1. CeAg3Br7 in Cm: r2SCAN+rVV10 volume of the unit cell 698.1 Å³, number of formula units Z 2
2. ordered CsSnBr<sub>1.5</sub>ClI<sub>0.5</sub> in Amm2, orthorhombic: DFT (PBEsol) volume of the unit cell 760.2 Å³, number of atoms in the cell 20
3. BaZn4O5 in Cmmm: DFT (r2SCAN) conventional cell volume (20 atoms) 249.2 Å³
4. Ba<sub>5</sub>Re<sub>3</sub>O<sub>15</sub>Cl in P6<sub>3</sub>cm, hexagonal: DFT (r2SCAN) unit cell volume (Z = 2) 813.1 Å³, volume per atom 16.94 Å³
5. Mg<sub>2</sub>HfZr<sub>7</sub>Zn<sub>2</sub> in I4mm, tetragonal: DFT (r2SCAN) volume of the unit cell 522.0 Å³, number of formula units Z 2, volume per atom 21.75 Å³
6. M-type lutetium tantalate: hybrid DFT (HSE06) unit-cell volume (Z = 4) 285.1 Å³
7. C12H8Br2AuN4 in P-1: rVV10 cell volume V 340.5 Å³, number of formula units Z 1
8. EuPt<sub>3</sub>Cu<sub>2</sub> in P6/mmm, hexagonal: DFT (r2SCAN) cell volume (6 atoms) 102.9 Å³
9. MgHf<sub>2</sub>Zr in P4mm, tetragonal: DFT (PBEsol) unit-cell volume 87.68 Å³, number of formula units Z 1
10. InGaTe<sub>2</sub> in I222, orthorhombic: DFT (PBE) unit cell volume 499.3 Å³, number of formula units Z 4, volume per atom 31.21 Å³
11. LiCaMgSiN3 in C2/m: DFT (r2SCAN) cell volume V (Z = 4) 323.1 Å³, volume per atom 11.54 Å³
12. LaAlO3 in Imma: HISS unit cell volume (20 atoms) 214.8 Å³, volume per atom 10.74 Å³